At the r2SCAN level, Co2Pd4As3 (space group Amm2) shows a volume of 14 Å³/atom.
According to r2SCAN+U, LiNpVO6 (space group P-1) has an energy separation between the spin-up and spin-down valence band maxima of 0.31 eV and a spin splitting between the conduction band edges of 0.42 eV.
At the r2SCAN level, ZrNi6Zn5 (space group P2/m) shows a resistivity–mean free path product along the worst axis of 27.2 ×10⁻¹⁶ Ω m².
According to r2SCAN+rVV10, Cu3GeTe4 (space group I-42m) has a volume of 26 Å³/atom.
At the r2SCAN level, CuPt-ordered InGaP2 (space group R3m) shows a crystallographic density D_x of 4.45 g/cm^3, an energy relative to competing phases of 42 meV per atom and a cohesion energy of 3.41 eV/atom.
According to r2SCAN, Sc2In4O9 (space group P-3c1) has a volume of 12 Å³/atom.
According to r2SCAN with spin–orbit coupling, Fr2AuAs (space group Cmcm) has a valence-band spin-splitting energy of 0.00 meV, a VB spin-splitting coefficient α of 0.00 eV Å, a spin splitting of the conduction band of 0.00 meV and a conduction-band spin-splitting constant α of 0.00 eV Å.
According to r2SCAN, ScAg2Zn (space group I-4m2) has a Fermi-level DOS projected onto Sc 3d orbitals (per eV per Sc atom) of 1.07, a Fermi-level DOS projected onto Ag 4d orbitals (per eV per Ag atom) of 0.048 and a Fermi-level DOS projected onto Zn 3d orbitals (per eV per Zn atom) of 0.008.
According to r2SCAN+U, MgCoCr4O8 (space group I-4m2) has a volume of 10 Å³/atom.
According to r2SCAN, Pd2AuBi (space group Fm-3m) has a bulk modulus B of 132 GPa.
According to r2SCAN+rVV10, Sr2B2S5 (space group P1) has a mean Bader effective charge Q_B of Sr of 1.57 e, a mean Bader effective charge Q_B of B of 1.74 e and a mean Bader effective charge Q_B of S of -1.33 e.
At the r2SCAN+U level, SnVSbO6 (space group P42nm) shows a ΔE to next VB (same spin) of 0.00 eV.
At the HSE06 level, B on Si's site next to Ge on Si's site in diamond cubic Si (space group Fd-3m) shows a binding energy E_b (Fermi level at the valence band maximum, > 0 is attractive) of -0.02 eV, a binding energy E_b (Fermi level in the middle of the gap, > 0 is attractive) of -0.02 eV, a binding energy E_b (Fermi level at the conduction band minimum, > 0 is attractive) of -0.02 eV and a binding energy E_b (neutral pair from neutral constituents, > 0 is attractive) of -0.02 eV.
According to r2SCAN, Au3AlSn2 (space group Pm) has a small-sphere absorption in water over the 400–700 nm range of 9.6 μm²/μm³ and a small-sphere absorption in water over the 700–1350 nm range of 2.1 μm²/μm³.
At the r2SCAN+rVV10 and r2SCAN level, Sr4SnS5 (space group I4) shows a max. thickness-shear k² of 0.2 %, a maximum effective transverse piezoelectric coefficient e_31,f of 0.18 C/m² and an energy-harvesting figure of merit FOM_max of 0.16 GPa.
According to r2SCAN+rVV10, SnSe (space group Pnma) has an exfoliation energy (E_exf) of 32.3 meV/Å^2, an energy of exfoliation of 152 meV per atom and a monolayer IP of 4.66 eV.
At the PET-OMAD-S (machine-learned potential) level, Pd2CuSn (space group P4/mmm) shows a volume of 15 Å³/atom.
According to r2SCAN, Pb2CdPuO6 (space group C2/m) has a size of the spin moment per plutonium atom with spin-orbit interaction included of 1.69 μB.
At the PBEsol level, D022-Mn3Ga (space group I4/mmm) (+2% strain along the [001] axis, no transverse cell relaxation) (remark: without LO-TO splitting) shows an ω_max(Γ) of 265 cm^-1.
According to r2SCAN+rVV10, Ag3TaTe4 (space group P-43m) (at a temperature of 600 K) has a median free path ℓ of the phonons that carry heat of 41 nm, a median v_g of heat-carrying phonons of 1.1 km/s and a median τ_ph (heat carriers) of 33 ps.
According to r2SCAN with spin–orbit coupling, electrons in YAg3S3 (space group R-3) has a peak relaxation-time-normalized power factor at room temperature with S at least 100 μV K⁻¹ in absolute value of 2.9 ×10¹⁰ W/(m K² s).
According to PBEsol, MnIrPtAu (space group Pmmm) (in the unit cell of TiIrPtAu) (remark: without LO-TO splitting) has an ω_max(Γ) of 195 cm^-1.
According to r2SCAN+rVV10 shifted to the HSE06 gap, RbVOBr4 (space group C2) has a refractive index n (λ → ∞) of 2.15, an electronic contribution to the dielectric constant of 4.63, a n(589 nm) of 2.77, a Δn (long-wavelength limit) of 0.388, a birefringence Δn at 589 nm of 1.410 and an energy at which direct absorption first reaches 1 per micrometre of 1.97 eV.
According to r2SCAN+rVV10, C5H6OS (space group P212121) has a closest C–H contact distance of 1.08 angstrom, a closest C–O contact distance of 1.36 angstrom and a closest C–S contact distance of 1.71 angstrom.
At the r2SCAN level, Sr3GeO5 (space group I4cm) shows a max. EO coefficient r_ij of 4.10 pm/V, a maximum n³r of 25.6 pm/V and a max. EO figure of merit n³r/ε_r (ε_r parallel to the field) of 0.93 pm/V.
At the PBEsol level, CrBr2 (space group P42/mnm) (remark: doubtful: it relaxed to a cell whose proportions differ from the given one's by over 8%) shows a volume of 25 Å³/atom.
At the HSE06 level, interstitial Ti in HfTiO4 (space group I41/a) (remark: further charges may be stable) shows a (0/+1) thermodynamic transition level above the valence band edge of 4.53 eV and a (0/+1) thermodynamic transition level below the conduction band edge of 0.44 eV.
According to HSE06, carbon replacing phosphorus in In4AsP3 (space group Amm2) (crystallographic site 4d, (x, y, z) = (0, 0.25, 0.62)) has a (-1/0) thermodynamic transition level above the valence band edge of 0.02 eV and a (-1/0) thermodynamic transition level below the conduction band edge of 1.08 eV.
According to MACE-MPA-0 (machine-learned potential), ZnGa2GeO6 (space group P-6m2) has a volume of 11 Å³/atom.
At the r2SCAN+rVV10 level, KAuC2 (space group P42/mmc) (+2.4% biaxial strain parallel to (001)) shows a volume of 24 Å³/atom.
At the r2SCAN+rVV10 level, K3Tl3GeBr8 (space group R-3m) shows an energy above the convex hull of 45 meV per atom, a cohesion energy of 2.97 eV/atom, a crystallographic density D_x of 4.32 g/cm^3 and a formation enthalpy with spin-orbit coupling of -1.219 eV/atom.
According to r2SCAN, Sc4RuCu2 (space group R-3m) has a bulk modulus B of 84 GPa.